Simulation summary

When trigonal TlAgMgCdSe4 (P3m1) is calculated with r²SCAN, the unit cell volume (8 atoms) is 218.2 Å³.
When CuAg7 (I4/mmm) is calculated with GGA-PBEsol, the unit cell volume (16 atoms) is 257.0 Å³.